Compound	Space group	Method	Result
Zr₃RuLi₂	P4/mmm, tetragonal	DFT-HSE06	cell volume V 108.5 Å³; number of formula units Z 1; volume per atom 18.08 Å³
Sr₅VSb₄	P1, triclinic	DFT-r2SCAN	cell volume (Z = 6) 2012 Å³
Ag2HfSe3	Imm2	MACE-MPA-0 (machine-learned potential)	unit cell volume (12 atoms) 343.5 Å³
Ag₃CuAu₂Sn₂	Amm2, orthorhombic	DFT-PBEsol	unit-cell volume (Z = 2) 282.3 Å³